[r2SCAN meta-GGA] Bi2O2Te (bismuth oxytelluride) (#139), (103) face, O-terminated, with Bi beneath: vertical relaxation of surface oxygen (negative towards the centre of the slab) = -0.19 Å
[r2SCAN meta-GGA] potassium molybdenum oxide (K4MoO4) (#114): heat of formation = -1.74 eV per atom
[r2SCAN+rVV10] Sc3SeI4Cl3 (#156): energy above the ground-state hull = 43 meV atom⁻¹, E_coh = 4.15 eV per atom, crystal density = 3.90 g cm⁻³, SOC-corrected formation energy = -1.857 eV per atom
[r2SCAN meta-GGA] barium copper zinc germanide (Ba2Cu3ZnGe4) (#115): wavelength of the reflectance dip = 490 nm, dip reflectivity R_dip = 35 %
[r2SCAN meta-GGA] nickel palladium boride (NiPdB) (#43): lightness (L*) = 76, colour parameter a* = 2, yellowness (b*) = 4, C* value in CIELAB color space = 4
[r2SCAN+DMFT at 600 K with a fixed double counting] titanium iron nitride (Ti3FeN) (#221), double counting: fixed, bands: r2scan, kelvin: 600: magnetic-ion contribution to the states at the poorer edge of the DMFT gap (0 if there is no gap or a wide band sets it) = 0.00 %
[r2SCAN meta-GGA] Sr2FeNbO6 (strontium iron niobate) (#14): mean atomic spin moment of iron including its induced spin density = 4.94 μ_B
[r2SCAN meta-GGA] intermetallic Sc3In5(221) surface (#65) (remark: on (221), next to Sc): r²SCAN barrier height ΔE‡ for dissociating adsorbed NH3 = 1.05 eV, transition-state energy ETS for dissociative adsorption of NH3 (r²SCAN) = -0.043 eV